Simulation summary

compound & space group & system & functional & remark & result \\
\hline
MgZnSe2 & R3m & Zn vacancy, in the growth that favours it most & r2SCAN+rVV10 with HSE06 band edges & - & formation energy with Fermi level at valence band top (charge +2) 1.37 eV; formation energy with Fermi level at valence band top (charge 0) 2.62 eV; formation energy with Fermi level at valence band top (charge -1) 2.94 eV; formation energy with Fermi level at valence band top (charge -2) 4.52 eV \\
ZnTa2O6 & Pbcn & Al on Zn's site, in the growth that favours it most & r2SCAN with HSE06 band edges & further charges may be stable & formation energy with Fermi level at valence band top (charge +1) -3.34 eV \\
orthorhombic calcium zirconium trioxide & Pnma, orthorhombic & iron-on-zirconium substitution (FeZr), defect formation energy minimized over growth conditions & r2SCAN with HSE06 band edges & - & formation energy with Fermi level at valence band top (charge -1) 3.10 eV; formation energy with Fermi level at valence band top (charge -2) 7.25 eV \\
BaAg2MgV2O8 & P-3, trigonal & nitrogen-on-oxygen substitution (N(O)), 6g site (0.09, 0.33, 0.68), chemical potentials set by the decomposition products & r2SCAN with HSE06 band edges & - & formation energy with Fermi level at valence band top (charge +2) 2.68 eV; formation energy with Fermi level at valence band top (charge 0) 4.77 eV; formation energy with Fermi level at valence band top (charge -1) 6.44 eV \\
Cu2BeSiS4 & I-42m, tetragonal & beryllium vacancy (VBe), defect formation energy minimized over growth conditions & r2SCAN with HSE06 band edges & further charges may be stable & formation energy with Fermi level at valence band top (charge -2) 2.82 eV \\
zinc oxysulphate & P2_1/m, monoclinic & zinc vacancy (VZn), Wyckoff site 2e at 0.37, 0.25, 0.26, growth conditions giving the lowest defect formation energy & r2SCAN with HSE06 band edges & further charges may be stable & formation energy with Fermi level at valence band top (charge +2) 4.14 eV; formation energy with Fermi level at valence band top (charge -1) 4.62 eV; formation energy with Fermi level at valence band top (charge -2) 6.96 eV \\
Ca2TiSnSi2O10 & P-1, triclinic & aluminum-on-titanium substitution (AlTi), defect formation energy minimized over growth conditions & r2SCAN with HSE06 band edges & - & formation energy with Fermi level at valence band top (charge +1) 1.01 eV; formation energy with Fermi level at valence band top (charge -1) 3.13 eV \\
MgHgZn2S4 & I-42m, tetragonal & zinc antisite on the mercury site (ZnHg), defect formation energy minimized over growth conditions & r2SCAN with HSE06 band edges & - & formation energy with Fermi level at valence band top (charge +2) 0.96 eV; formation energy with Fermi level at valence band top (charge 0) -0.03 eV \\
Ba4AgAuO6 & Cmcm, orthorhombic & oxygen interstitial (O(i)), defect formation energy minimized over growth conditions & r2SCAN with HSE06 band edges & further charges may be stable & formation energy with Fermi level at valence band top (charge 0) 1.42 eV; formation energy with Fermi level at valence band top (charge -1) 2.40 eV; formation energy with Fermi level at valence band top (charge -2) 4.62 eV \\
ordered Mg0.2Cd0.8S & I-4, tetragonal & cadmium antisite on the sulfur site (CdS), 2c position, (x, y, z) = (0, 0.5, 0.25), growth chemical potentials minimizing the defect's E_form & r2SCAN+rVV10 with HSE06 band edges & - & formation energy with Fermi level at valence band top (charge +2) -0.99 eV \\
ordered ZnTe0.125Se0.875 & F-43m, cubic & nitrogen-on-tellurium substitution (NTe), defect formation energy minimized over growth conditions & r2SCAN with HSE06 band edges & - & formation energy with Fermi level at valence band top (charge +1) 2.94 eV; formation energy with Fermi level at valence band top (charge 0) 2.25 eV; formation energy with Fermi level at valence band top (charge -1) 2.35 eV \\
CaFe2O4-type strontium yttrate & - & zirconium-on-yttrium substitution (ZrY), 4c position, (x, y, z) = (0.08, 0.25, 0.89), growth chemical potentials minimizing the defect's E_form & r2SCAN with HSE06 band edges & further charges may be stable & formation energy with Fermi level at valence band top (charge +1) -4.07 eV; formation energy with Fermi level at valence band top (charge 0) 0.71 eV \\
Ba2Mg3F10 & C2/m, monoclinic & fluorine interstitial (F(i)), defect formation energy minimized over growth conditions & r2SCAN with HSE06 band edges & - & formation energy with Fermi level at valence band top (charge 0) 2.03 eV; formation energy with Fermi level at valence band top (charge -1) 4.10 eV \\
ferroelectric LiNbO3 & R3c & Al on Li's site, in the growth that favours it most & r2SCAN with HSE06 band edges & further charges may be stable & formation energy with Fermi level at valence band top (charge +2) -7.63 eV; formation energy with Fermi level at valence band top (charge +1) -3.21 eV \\
Ba2YGaTe5 & Cmc2_1, orthorhombic & barium vacancy (VBa), 4a position (0, 0.13, 0.36), optimal growth conditions for forming this defect & r2SCAN+rVV10 with HSE06 band edges & further charges may be stable & formation energy with Fermi level at valence band top (charge +2) 1.37 eV; formation energy with Fermi level at valence band top (charge 0) 1.94 eV; formation energy with Fermi level at valence band top (charge -1) 2.29 eV; formation energy with Fermi level at valence band top (charge -2) 2.88 eV \\
Cu2ZnSnS4 & Pmn21 & Zn on Sn's site, in the growth that favours it most & r2SCAN with HSE06 band edges & - & formation energy with Fermi level at valence band top (charge 0) 2.14 eV; formation energy with Fermi level at valence band top (charge -1) 2.23 eV; formation energy with Fermi level at valence band top (charge -2) 2.63 eV \\
columbite titanium(IV) oxide & - & hydrogen in an interstitial position (H(i)), defect formation energy minimized over growth conditions & r2SCAN with HSE06 band edges & further charges may be stable & formation energy with Fermi level at valence band top (charge +1) -2.27 eV; formation energy with Fermi level at valence band top (charge 0) 1.49 eV; formation energy with Fermi level at valence band top (charge -1) 6.54 eV \\
YSc3O6 & Ia-3, cubic & zirconium-on-yttrium substitution (ZrY), defect formation energy minimized over growth conditions & r2SCAN with HSE06 band edges & - & formation energy with Fermi level at valence band top (charge +1) -4.38 eV; formation energy with Fermi level at valence band top (charge 0) 0.46 eV; formation energy with Fermi level at valence band top (charge -1) 5.55 eV \\
Ag2InGaSe4 & I-4 & Er on Ag's site, site 2a at 0 0 0, in the growth that favours it most & r2SCAN+rVV10 with HSE06 band edges & further charges may be stable & formation energy with Fermi level at valence band top (charge +2) 0.31 eV; formation energy with Fermi level at valence band top (charge +1) 1.45 eV; formation energy with Fermi level at valence band top (charge 0) 2.62 eV \\
KTP-type potassium germanyl phosphate & - & carbon-on-oxygen substitution (CO), 4a position (0.11, 0.81, 0.53), optimal growth conditions for forming this defect & r2SCAN with HSE06 band edges & - & formation energy with Fermi level at valence band top (charge +2) -0.17 eV; formation energy with Fermi level at valence band top (charge +1) 1.84 eV; formation energy with Fermi level at valence band top (charge -1) 8.44 eV; formation energy with Fermi level at valence band top (charge -2) 13.38 eV \\
6H-carborundum & P6_3mc, hexagonal & arsenic-on-silicon substitution (AsSi), Wyckoff position 2b at (1/3, 2/3, 0.83), growth conditions that minimize the defect formation energy & r2SCAN with HSE06 band edges & further charges may be stable & formation energy with Fermi level at valence band top (charge +1) 0.10 eV; formation energy with Fermi level at valence band top (charge 0) 2.94 eV \\
zinc-blende gallium mononitride & - & iron-on-gallium substitution (FeGa), defect formation energy minimized over growth conditions & r2SCAN with HSE06 band edges & - & formation energy with Fermi level at valence band top (charge +3) 1.14 eV; formation energy with Fermi level at valence band top (charge +2) 0.72 eV; formation energy with Fermi level at valence band top (charge +1) 0.78 eV; formation energy with Fermi level at valence band top (charge 0) 1.45 eV; formation energy with Fermi level at valence band top (charge -1) 4.50 eV \\
LiZn(CO3)(OH) & Pmn21 & H vacancy, in the growth that favours it most & r2SCAN with HSE06 band edges & - & formation energy with Fermi level at valence band top (charge 0) 2.00 eV; formation energy with Fermi level at valence band top (charge -1) 4.30 eV \\
In2Ti2O7 & C2/m & N on O's site, site 4i at 0.43 0 0.73, in the growth that favours it most & r2SCAN with HSE06 band edges & - & formation energy with Fermi level at valence band top (charge +2) -0.59 eV; formation energy with Fermi level at valence band top (charge 0) 2.98 eV; formation energy with Fermi level at valence band top (charge -1) 5.07 eV \\
α-anhydrous magnesium sulfate & - & nitrogen-on-oxygen substitution (NO), 8g position, fractional coordinates 0.23, 0.46, 0.25, growth environment where the defect forms most readily & r2SCAN with HSE06 band edges & further charges may be stable & formation energy with Fermi level at valence band top (charge 0) 3.40 eV; formation energy with Fermi level at valence band top (charge -1) 6.48 eV \\
Mg2SiSe4 & Pnma & Si on Se's site, site 8d at 0.17 0.52 0.25, in the growth that favours it most & r2SCAN with HSE06 band edges & further charges may be stable & formation energy with Fermi level at valence band top (charge +4) 0.37 eV; formation energy with Fermi level at valence band top (charge +3) 0.88 eV; formation energy with Fermi level at valence band top (charge +2) 0.70 eV; formation energy with Fermi level at valence band top (charge +1) 1.81 eV; formation energy with Fermi level at valence band top (charge 0) 3.23 eV; formation energy with Fermi level at valence band top (charge -1) 5.12 eV \\
Mg2TiO4 & P4122 & Cl on O's site, site 8d at 0.03 0.26 0.75, in the growth that favours it most & r2SCAN with HSE06 band edges & further charges may be stable & formation energy with Fermi level at valence band top (charge +1) -2.72 eV; formation energy with Fermi level at valence band top (charge 0) 1.25 eV \\
C2A & Fmmm, orthorhombic & aluminum vacancy (VAl), 8g position, fractional coordinates 0.32, 0, 0, growth environment where the defect forms most readily & r2SCAN with HSE06 band edges & - & formation energy with Fermi level at valence band top (charge +1) 2.36 eV; formation energy with Fermi level at valence band top (charge 0) 3.15 eV; formation energy with Fermi level at valence band top (charge -2) 6.07 eV; formation energy with Fermi level at valence band top (charge -3) 8.09 eV \\
indium monophosphide & - & potassium-on-indium substitution (KIn), defect formation energy minimized over growth conditions & r2SCAN+rVV10 with HSE06 band edges & further charges may be stable & formation energy with Fermi level at valence band top (charge 0) 3.47 eV; formation energy with Fermi level at valence band top (charge -1) 4.24 eV; formation energy with Fermi level at valence band top (charge -2) 5.28 eV \\
SrMg2Bi2 & P-3m1 & Dy on Sr's site, in the growth that favours it most & r2SCAN+rVV10 with HSE06 band edges & - & formation energy with Fermi level at valence band top (charge +1) -0.38 eV; formation energy with Fermi level at valence band top (charge 0) 0.74 eV \\
CuAlSnSe4 & I-4, tetragonal & nitrogen-on-selenium substitution (NSe), defect formation energy minimized over growth conditions & r2SCAN+rVV10 with HSE06 band edges & further charges may be stable & formation energy with Fermi level at valence band top (charge 0) 2.97 eV; formation energy with Fermi level at valence band top (charge -1) 3.54 eV \\
In4AsP3 & P-43m & Si on P's site, in the growth that favours it most & r2SCAN+rVV10 with HSE06 band edges & - & formation energy with Fermi level at valence band top (charge +1) 1.78 eV; formation energy with Fermi level at valence band top (charge 0) 1.44 eV; formation energy with Fermi level at valence band top (charge -1) 1.55 eV \\